Computed values

Formula  Symmetry  Case  Method  Remark  Result  observed
TaNbMoRh  No. 216  -  r²SCAN  -  electron-phonon coupling strength λ 0.935; mean free path of electrons at 300 K 2.676 nm  -
C15 Laves phase BaPd$_{2}$  No. 227  -  r²SCAN  doubtful: two programs disagree under PBEsol  electron-phonon coupling strength λ 0.130  -
TiV$_{3}$CN$_{3}$  No. 221  -  PBEsol  doubtful  electron-phonon coupling strength λ 1.594; mean free path of electrons at 300 K 1.284 nm  -
Hf3ZrN4  Pmm2  -  r²SCAN  -  electron-phonon coupling strength λ 0.423; mean free path of electrons at 300 K 8.029 nm  -
WP2  Cmc21  -  r²SCAN  -  electron-phonon coupling strength λ 0.190; mean free path of electrons at 300 K 16.55 nm  -
MgYAgCu  F-43m  -  PBEsol  doubtful: two programs disagree under PBEsol  electron-phonon coupling strength λ 0.656  -
Ga$_{2}$NP  No. 160  +1% uniaxial strain along [1-100]  PBEsol  doubtful  electron-phonon coupling strength λ 0.153; mean free path of electrons at 300 K 24.46 nm  -
hcp Mg  P63/mmc  -3.6% uniaxial strain along [11-20], other dimensions held  r²SCAN  -  electron-phonon coupling strength λ 0.212; mean free path of electrons at 300 K 28.58 nm  unstrained Mg (P63/mmc): electron–phonon coupling constant = 0.35 (empirical, from tunnelling, Tc and specific heat)
Au  -  +1% uniaxial strain along [110]  PBEsol  -  electron-phonon coupling strength λ 0.170; mean free path of electrons at 300 K 35.88 nm  unstrained Au (Fm-3m): electron–phonon coupling constant = 0.13 (femtosecond pump-probe reflectivity)